DFT results

Compound & Symmetry & Functional & Highest principal long-wave refractive index & Energy of the single oscillator that stands for its dispersion [eV] \\
\hline
N5Ta3 & Cmcm & r2SCAN with the gap of HSE06, with independent particles & 2.96 & 5.4 \\